We ran GGA-PBEsol on Ti2RhSi2 (titanium rhodium silicide) (P4/mbm) and found that its atomic volume is 14.3 Å3/atom.

We ran CHGNet 0.3.0 (machine-learned potential) on the Fe-Co-Ga compound FeCo2Ga (Fm-3m) (uniaxial ε_[111] = +1.5%, ε⊥ = 0) and found that its minimum optical phonon frequency ω_min at the Γ point (imaginary modes negative) is 132.1 cm^-1.